Simulation summary

## NaLiHSiB3O8 (P21/c)
r2SCAN+D3 results
aggregate shear modulus: 38.3 GPa
isotropic modulus of elasticity E: 94.0 GPa
aggregate Poisson's ratio: 0.228
C11: 126 GPa
C12: 27.7 GPa
C13: 9.6 GPa

## Zr3S4 (Cmmm)
r2SCAN, harmonic results
lowest zone-center optical phonon frequency from r2SCAN (imaginary modes shown as negative): -123 1/cm
highest optical phonon frequency at the Gamma point calculated with r2SCAN without LO/TO splitting: 376 1/cm
min. cell-doubling phonon freq. (r2SCAN, imaginary as negative): -100 1/cm
largest imaginary phonon frequency (r2SCAN, given as negative, 0 if none): -123 1/cm
highest r2SCAN phonon frequency: 376 1/cm

## V4W2Ga3C3 (C2/c)
r²SCAN results
calculated fundamental gap including spin–orbit effects: 0.00 eV

## ZnZrNb2O8 (P2), missing zinc atom
r2SCAN with HSE06 band edges results
no. of unpaired e⁻ (charge +3): 1
no. of unpaired e⁻ (charge +2): 0.00
no. of unpaired e⁻ (charge -2): 0.00

## InTa3O9 (Pnma)
r2SCAN shifted to the HSE06 gap results
direct absorption onset at α = 1 μm⁻¹: 4.28 eV
calculated energy difference ΔE (absorption onset minus band gap): 0.44 eV
direct absorption onset at α = 10 μm⁻¹: 4.94 eV
direct absorption coefficient at 589 nm: 0.00 per μm
limiting efficiency of a 0.5-micrometre-thick solar cell based on the direct absorption spectrum: 0.0 %

## AgIr(SO4)2 (C2/m), oxygen-site nitrogen, Wyckoff position 8j (0.02, 0.26, 0.29)
r2SCAN with HSE06 band edges results
no. of unpaired e⁻ (charge +1): 0.00
no. of unpaired e⁻ (charge 0): 1
no. of unpaired e⁻ (charge -1): 0.00

## HfCuSn (P6_3mc)
r²SCAN results
dω_max/dP: 3.9 cm-1/GPa
mode Grüneisen parameter γ(ω_max): 2.10
minimum mode Grüneisen parameter γ_min (ω ≥ 50 cm-1): -0.5
volumetric elastic modulus: 112 GPa

## Th2TaNbN6 (P2_1/c)
r2SCAN shifted to the HSE06 gap results
refractive index n (λ → ∞): 3.36
electronic contribution to the dielectric constant: 11.3
589 nm refractive index: 3.95
Δn (long-wavelength limit): 0.023
birefringence at a wavelength of 589 nm: 0.609
direct absorption onset at α = 1 μm⁻¹: 1.50 eV

## C16H15NO5S (P-1)
r2SCAN+rVV10 results
electron effective mass along [1−10]: 15 m_e

## P63/mmc BN(0001) on P212121 BaGeO3(001)
r2SCAN+rVV10 with HSE06 band edges results
barrier height for holes going from BN to BaGeO3: 0.16 eV
barrier height for electrons going from BaGeO3 to BN: 0.17 eV

## Ti5GeSi2 (I4/mcm)
SevenNet-0 (machine-learned potential) results
G_VRH: 54.84 GPa
polycrystalline Young's modulus (Hill): 145.3 GPa
C11: 230.2 GPa
C12: 92.84 GPa
C13: 109.2 GPa
C33: 168.3 GPa

## CaMgNiH4 (P2_13), n-type carriers
HSE06 with spin–orbit coupling results
largest ratio of power factor to scattering time at 300 K: 23 ×10¹⁰ W/(m K² s)
largest ratio of power factor to scattering time at 600 K: 44 ×10¹⁰ W/(m K² s)
largest ratio of power factor to scattering time at 900 K: 54 ×10¹⁰ W/(m K² s)

## Gd2CN2O2 (P-3m1), under biaxial strain of +1.6% in the (0001) plane
DSH results
total magnetic moment per atom: 2.0 Bohr magnetons per atom

## Rb2AcScS4 (P2/m)
r2SCAN+rVV10 results
calculated direct band gap: 2.33 eV
calculated fundamental gap including spin–orbit effects: 2.29 eV

## half-Heusler DyAuPb
HSE06 results
S_undoped(300 K): -40 μV K⁻¹
S_undoped(600 K): -26 μV K⁻¹
S_undoped(900 K): -21 μV K⁻¹

## CaCu4Al6 (P-6m2)
r²SCAN results
resistivity–mean free path product along the worst axis: 23.9 ×10⁻¹⁶ Ω m²